Computed values

NiPS [No. 29] | PBEsol+DMFT | Sommerfeld coefficient γ: 6.522 mJ/(mol K²)
Cd5FeZr6 [No. 71], on the lattice of Zr6FeZn5 | PBEsol+DMFT | Sommerfeld coefficient γ: 12.29 mJ/(mol K²)
AgMoNiRh [No. 99] | PBEsol+DMFT | Sommerfeld coefficient γ: 15.212 mJ/(mol K²)
CdCo2In2MgNi2 [No. 115], at 4 GPa | PBEsol+DMFT | Sommerfeld coefficient γ: 24.752 mJ/(mol K²)
Al4NbZr [No. 216], -0.5% biaxial strain in the (001) plane | PBEsol+DMFT | Sommerfeld coefficient γ: 5.226 mJ/(mol K²)
AgNi2Si [No. 140] | PBEsol+DMFT | Sommerfeld coefficient γ: 5.016 mJ/(mol K²)
Ge2V2Y [No. 139] | PBEsol+DMFT | Sommerfeld coefficient γ: 6.510 mJ/(mol K²)
Mo2N4TiV [No. 187] | PBEsol+DMFT | Sommerfeld coefficient γ: 8.584 mJ/(mol K²)
MoTa7 [No. 123] | PBEsol+DMFT | Sommerfeld coefficient γ: 22.816 mJ/(mol K²)
RhTi2W, (110)-oriented film, about 9 Å thick, with Zr for the outermost Ti | PBEsol+DMFT | Sommerfeld coefficient γ: 10.152 mJ/(mol K²)
BaNiSn2 [No. 166], on the lattice of BaPdSn2 | PBEsol+DMFT | Sommerfeld coefficient γ: 4.580 mJ/(mol K²)
LiNa3O8Ru4 [No. 12] | PBEsol+DMFT | Sommerfeld coefficient γ: 39.55 mJ/(mol K²)